First-principles data

Task: estimate the r2SCAN meta-GGA result for PtSi3P2 (#1).
Answer: magnetic moment 0.00 μB/formula unit

Q: What does r2SCAN+rVV10 give for Ca2InN (calcium indium nitride) (#63)?
A: The magnetic moment is 0.00 μB/formula unit.

Q: What does r2SCAN meta-GGA give for CsBaPuO4 (cesium barium plutonium oxide) (#107)?
A: The magnetic moment is 0.00 μB/formula unit.

Q: What does r2SCAN meta-GGA give for Li2ZrN2 (lithium zirconium nitride) (#164)?
A: The magnetic moment is 0.00 μB/formula unit.

Task: estimate the r2SCAN+U+rVV10 result for Rb2MnGeI6 (#1).
Answer: magnetic moment 0.00 μB/formula unit

Q: What does r2SCAN meta-GGA give for ScFe2B2 (scandium iron boride) (#139)?
A: The magnetic moment is 3.43 μB/formula unit.

Q: What does r2SCAN+rVV10 give for BaSrMgAs2 (barium strontium magnesium arsenide) (#36)?
A: The magnetic moment is 0.00 μB/formula unit.

Task: estimate the DFT (PBEsol) result for RbSbClF5 (#63).
Answer: magnetic moment 0.00 μB/formula unit

Q: What does r2SCAN meta-GGA give for HfTaC2 (hafnium tantalum carbide) (#166)?
A: The magnetic moment is 0.00 μB/formula unit.

Q: What does r2SCAN+rVV10 give for RbCdBO3 (#198)?
A: The magnetic moment is 0.00 μB/formula unit.

Task: estimate the r2SCAN+rVV10 result for CaY3Se4 (calcium yttrium selenide) (#65).
Answer: magnetic moment 0.00 μB/formula unit

Task: estimate the DFT (PBE) result for RuFeAl2 intermetallic (#123) (remark: doubtful; other calculations of this phase find no net moment).
Answer: magnetic moment 0.90 μB/formula unit

Q: What does r2SCAN+rVV10 give for Nb2Te (P4/nmm)?
A: The magnetic moment is 0.00 μB/formula unit.

Task: estimate the r2SCAN+rVV10 result for 1T-VSe2 (P-3m1) (remark: the magnetic order is undecided).
Answer: magnetic moment 1.08 μB/formula unit

Q: What does r2SCANh give for LiNbWO6 (R3)?
A: The magnetic moment is 0.00 μB/formula unit.

Q: What does optB86b-vdW give for HoLuSc2O6 (Amm2) (remark: 4f moments left out)?
A: The magnetic moment is 0.00 μB/formula unit.